tetragonal HfZrOsSn2 (I4mm) was studied in r²SCAN, where its magnetic moment per atom equals 0.00 Bohr magnetons per atom.

Within rMS-RPBEl, cubic TmMg3 (Pm-3m) (same cell size and shape as TmIn3) is found to have a magnetic moment per atom of 0.34 Bohr magnetons per atom.